Calculated properties

Formula & Symmetry & Method & Calculated E$_{g}$^dir [eV] \\
\hline
Li8Mn2Fe2O11 & P1 & HSE06 & 2.59 \\